Task: estimate the PBEsol result for ErGa2 [P6/mmm].
Answer: unit cell volume 58.30 Å³ and number of formula units Z 1

Task: estimate the PBEsol result for Al$_5$CoZr [No. 123].
Answer: unit cell volume 110.7 Å³ and number of atoms in the cell 7

Task: estimate the r2SCAN result for YNiIr2B [P4/mmm].
Answer: volume of the unit cell 70.85 Å³ and number of formula units Z 1

Task: estimate the PBEsol result for AsCu$_3$S$_3$Se [No. 160].
Answer: volume of the conventional unit cell (hexagonal axes, Z = 3) 446.3 Å³